Computed values

RhDyTe in #216 by PBE -> volume of the conventional unit cell (Z = 4) 277.8 Å³
CaThAsO8P in #119 by r2SCAN -> volume of the conventional unit cell 323.3 Å³, number of atoms in the cell 24
CsYTa2O7 in Pmc21 by HSE06 -> conventional cell volume 329.6 Å³, number of atoms in the cell 22
GaPd2Sr in #166 by LDA -> cell volume (hexagonal axes, 12 atoms) 246.7 Å³